DFT results

formula & symmetry & functional & result \\
\hline
CrTe2F & R-3m & r2SCAN+rVV10 & V/N 26.0 Å³/atom \\
BaSbTe2F & P4/nmm & r2SCAN+rVV10 & distance to the convex hull 39 meV atom⁻¹; E_coh per atom 3.91 eV atom⁻¹; density 5.85 g/cc; heat of formation with spin-orbit effects included -1.721 eV atom⁻¹ \\